{"formula": "orthorhombic Ni1 Ru6 Ta5", "sg": "No. 71", "case": "(011) surface, no spin", "xc": "r²SCAN", "work function φ [eV]": 4.22}
{"formula": "Tb2NCl2", "sg": "P-3m1", "case": "(0001) surface", "xc": "r²SCAN+D4", "work function φ [eV]": 4.36}
{"formula": "orthorhombic B3 Ni4", "sg": "No. 62", "case": "(013) surface, no spin", "xc": "r²SCAN", "work function φ [eV]": 5.15}
{"formula": "orthorhombic N3 Sc1 Ti2", "sg": "No. 71", "case": "(011) surface, outermost layer half a plane of Sc, subsurface N", "xc": "r²SCAN", "work function φ [eV]": 2.15}
{"formula": "Cu3Au-type MnZn3", "case": "(110) surface, outermost layer MnZn, subsurface 2 Zn", "xc": "r²SCAN", "work function φ [eV]": 3.97}
{"formula": "orthorhombic Au4 Ge4 La3", "sg": "No. 71", "case": "(121) surface, outermost layer Au, subsurface Ge", "xc": "r²SCAN", "work function φ [eV]": 3.73}
{"formula": "orthorhombic Co1 Ni1 Pt2", "sg": "No. 25", "case": "(110) surface, 4.3 Å film", "xc": "r²SCAN", "work function φ [eV]": 5.34}
{"formula": "hexagonal Au1 In1 Tb1", "sg": "No. 189", "case": "(10-10) surface, outermost layer half a plane of Au1 In1 Tb1, subsurface In", "xc": "r²SCAN", "work function φ [eV]": 3.98}